Calculated properties

crystal & symmetry & case & functional & in-plane ρ0 × λ (⊥ c) [10⁻¹⁶ Ω m²] & bulk resistivity × MFP, c direction [10⁻¹⁶ Ω m²] \\
\hline
TiHfZr2 & P4/mmm & fixed ScHfZr2 cell & GGA-PBEsol & 6.255 & 6.435 \\